First-principles data

DFT (r2SCAN) predicts that CsKRe2O8 in R-3m has an average Bader volume per Cs atom of 36.0 Å³, an average Bader volume per K atom of 19.4 Å³, an average Bader volume per Re atom of 11.9 Å³ and an average Bader volume per O atom of 18.9 Å³.
DFT (r2SCAN) predicts that Cu6ZnSi in P-6m2 has an average Bader volume per Cu atom of 11.5 Å³, an average Bader volume per Zn atom of 11.4 Å³ and an average Bader volume per Si atom of 13.5 Å³.
r2SCAN+rVV10 gives MgZn2Br6 in C2/c an average Bader volume per Mg atom of 6.1 Å³, an average Bader volume per Zn atom of 13.7 Å³ and an average Bader volume per Br atom of 35.1 Å³.
r2SCAN+rVV10 predicts that GaSI in Pca21 has an average Bader volume per Ga atom of 13.2 Å³, an average Bader volume per S atom of 28.5 Å³ and an average Bader volume per I atom of 49.2 Å³.
r2SCAN+rVV10 predicts that Tl2CeBiS4 in P2/m has an average Bader volume per Tl atom of 30.3 Å³, an average Bader volume per Ce atom of 20.3 Å³, an average Bader volume per Bi atom of 22.3 Å³ and an average Bader volume per S atom of 29.1 Å³.
r2SCAN+rVV10 predicts that Cs2Sc2USe6 in C2/m has an average Bader volume per Cs atom of 37.7 Å³, an average Bader volume per Sc atom of 10.9 Å³, an average Bader volume per U atom of 20.6 Å³ and an average Bader volume per Se atom of 36.6 Å³.
r2SCAN+rVV10 gives Tl4Nd3TmS8 in R-3m an average Bader volume per Tl atom of 30.1 Å³, an average Bader volume per Nd atom of 19.0 Å³, an average Bader volume per Tm atom of 14.8 Å³ and an average Bader volume per S atom of 29.9 Å³.
DFT (r2SCAN) gives Y3Pd2Ga4 in C2/m an average Bader volume per Y atom of 16.9 Å³, an average Bader volume per Pd atom of 24.4 Å³ and an average Bader volume per Ga atom of 21.0 Å³.
r2SCAN+rVV10 predicts that V3WSe8 in Cm has an average Bader volume per V atom of 9.8 Å³, an average Bader volume per W atom of 14.5 Å³ and an average Bader volume per Se atom of 25.3 Å³.
DFT (r2SCAN) gives Ti2Ga3Al4 in C2/m an average Bader volume per Ti atom of 11.7 Å³, an average Bader volume per Ga atom of 19.1 Å³ and an average Bader volume per Al atom of 15.3 Å³.
DFT (r2SCAN) gives Hf2Ru3Ga2 in C2/m an average Bader volume per Hf atom of 13.0 Å³, an average Bader volume per Ru atom of 19.4 Å³ and an average Bader volume per Ga atom of 14.2 Å³.
r2SCAN+rVV10 predicts that Pa2Se5 in C2/c has an average Bader volume per Pa atom of 19.4 Å³ and an average Bader volume per Se atom of 27.1 Å³.
r2SCAN+U gives BaUMoO6 in C2/c an average Bader volume per Ba atom of 26.2 Å³, an average Bader volume per U atom of 14.7 Å³, an average Bader volume per Mo atom of 11.1 Å³ and an average Bader volume per O atom of 16.6 Å³.
DFT (r2SCAN) gives V4Ge2C in Pbam an average Bader volume per V atom of 10.4 Å³, an average Bader volume per Ge atom of 18.4 Å³ and an average Bader volume per C atom of 11.1 Å³.
DFT (r2SCAN) gives InCrS2 in Cm an average Bader volume per In atom of 29.1 Å³, an average Bader volume per Cr atom of 9.6 Å³ and an average Bader volume per S atom of 24.0 Å³.
r2SCAN+rVV10 gives Si2H6S in Pbcn an average Bader volume per Si atom of 6.3 Å³, an average Bader volume per H atom of 12.7 Å³ and an average Bader volume per S atom of 32.9 Å³.
DFT (r2SCAN) predicts that BaCaAu4Sn2 in R-3m has an average Bader volume per Ba atom of 26.6 Å³, an average Bader volume per Ca atom of 12.0 Å³, an average Bader volume per Au atom of 27.4 Å³ and an average Bader volume per Sn atom of 24.2 Å³.
DFT (r2SCAN) predicts that CoRhTe6 in R-3 has an average Bader volume per Co atom of 12.4 Å³, an average Bader volume per Rh atom of 17.9 Å³ and an average Bader volume per Te atom of 27.2 Å³.
r2SCAN+rVV10 gives C11H11BrN2O2S in P-1 an average Bader volume per C atom of 9.4 Å³, an average Bader volume per H atom of 5.8 Å³, an average Bader volume per O atom of 13.3 Å³, an average Bader volume per N atom of 16.7 Å³, an average Bader volume per S atom of 25.7 Å³ and an average Bader volume per Br atom of 36.6 Å³.
r2SCAN+rVV10 gives C9H8Br2O in P21/c an average Bader volume per C atom of 9.6 Å³, an average Bader volume per H atom of 5.7 Å³, an average Bader volume per O atom of 15.4 Å³ and an average Bader volume per Br atom of 36.2 Å³.
DFT (r2SCAN) gives CaPt5 in P6/mmm an average Bader volume per Ca atom of 13.2 Å³ and an average Bader volume per Pt atom of 19.1 Å³.
DFT (r2SCAN) gives ErNbO4 in C2/c an average Bader volume per Er atom of 12.0 Å³, an average Bader volume per Nb atom of 9.5 Å³ and an average Bader volume per O atom of 12.6 Å³.
r2SCAN+rVV10 gives TlZnSnBr5 in C2/c an average Bader volume per Tl atom of 33.9 Å³, an average Bader volume per Zn atom of 13.9 Å³, an average Bader volume per Sn atom of 23.7 Å³ and an average Bader volume per Br atom of 39.5 Å³.
DFT (r2SCAN) predicts that Cu2SnO3 in Imm2 has an average Bader volume per Cu atom of 12.7 Å³, an average Bader volume per Sn atom of 13.6 Å³ and an average Bader volume per O atom of 13.0 Å³.